Task: estimate the r2SCAN+rVV10 result for P63/mmc YCuO2(11-22) on I-42d AgAlSe2(101).
Answer: work of separation (WoS) 1.69 J/m², minimum atom–atom distance between film and substrate 1.75 angstrom and potential step due to the interface dipole -1.17 eV

Task: estimate the r2SCAN + SOC result for Rb₄La₃BiS₈ (space group R3̄m).
Answer: VB spin splitting 0.00 meV, valence-band spin-splitting coefficient α 0.00 eV Å, conduction band spin-splitting energy 0.00 meV and conduction band spin splitting parameter αc 0.00 eV Å

Task: estimate the r²SCAN result for Ba₄CdIn (space group P4/mmm).
Answer: NN Ba–Cd separation 3.63 angstrom and NN Ba–In separation 3.64 angstrom

Q: What does r2SCAN, with independent particles give for MnNi₂ (space group Cmmm)?
A: The film k at 248 nm is 2.32 and the film n at 248 nm is 1.56.